First-principles data

Q: What does r²SCAN+rVV10 shifted to the HSE06 gap give for monoclinic lead sulfide PbS$_3$ in P2$_1$/m, no. 11?
A: The refractive index extrapolated to infinite wavelength is 3.52, the high-frequency dielectric constant ε$_∞$ is 12.4, the optical constant n at 589 nm is 3.41, the long-wavelength birefringence is 0.781, the Δn at 589 nm is 0.221 and the photon energy hν at the 1 per micron onset of direct absorption is 0.69 eV.

Q: What does r²SCAN+U give for monoclinic strontium manganese hafnium oxide Sr$_2$MnHfO$_6$ in C2/m, no. 12?
A: The average on-site IFC (Sr) is 101 N/m, the average on-site IFC (Mn) is 453 N/m, the average on-site IFC (Hf) is 400 N/m and the average on-site IFC (O) is 196 N/m.

Task: estimate the r²SCAN+U result for VP2O6 in C2/c.
Answer: hole effective mass at 3° from the a axis 25 mₑ

Task: estimate the r²SCAN+U result for the lithium iron tungsten oxide LiFeW2O8 in C2/c, #15.
Answer: ΔE to next VB (same spin) 0.00 eV

Q: What does r2SCAN meta-GGA give for Mo3Co2BeC in Fd-3m?
A: The mean atomic volume is 12 A^3/atom.

Q: What does r²SCAN+rVV10 with HSE06 band edges give for LaSb$_5$O$_{12}$ (10$\bar{1}$4) [R$\bar{3}$m] deposited on SrZrO$_3$ (110) [Pm$\bar{3}$m]?
A: The valence band lineup (LaSb$_5$O$_{12}$ measured from SrZrO$_3$) is -0.795 eV and the conduction band lineup (LaSb$_5$O$_{12}$ measured from SrZrO$_3$) is -0.940 eV.

Q: What does r2SCAN meta-GGA give for CrB-type vanadium monoboride?
A: The B p partial density of states at the Fermi level is 0.0168 per eV per atom of any kind.

Task: estimate the r2SCAN meta-GGA result for hexagonal Zr$_6$NiAu$_2$ intermetallic in P$\bar{6}$2m, no. 189.
Answer: mean atomic volume 20 A^3/atom